Computed values

According to PBEsol, CdGa4As4Se (space group R3m) has a volume of the conventional unit cell (hexagonal axes, 30 atoms) of 709.6 Å³.